DFT results

| Formula | Symmetry | Case | Theory | Result |
|---|---|---|---|---|
| Sn3TiS6Se2 | R-3m | tellurium dopant on a selenium site (Te_Se), 1 in 4 | DFT (r2SCAN) | median energy of optical excitations 3.828 eV |
| B2AsP | P-4m2 | 2 + 2 superlattice | HSE06+BSE | median energy of optical excitations 5.978 eV |
| silver tetracyanoborate (AgBC4N4) | P-43m | +1.6% biaxial strain in the (001) plane, other dimensions held | DFT (PBEsol) | median energy of optical excitations 7.562 eV; E_strained − E_unstrained 1.999 meV per atom; mean biaxial stress (tension positive) 1.250 GPa |